DFT results

Cr2Ru3Cu (P4/mmm) by PBEsol+DMFT => Sommerfeld coefficient 25.002 mJ/(mol K²)